Computed values

Compound  Space group  Functional  Result
NaLiFe2Cl6  No. 31  r2SCAN  unit-cell volume 425.6 Å³; number of formula units Z 2
PbVO3Cl  Pnma  B3LYP  unit-cell volume 457.7 Å³; number of atoms in the cell 24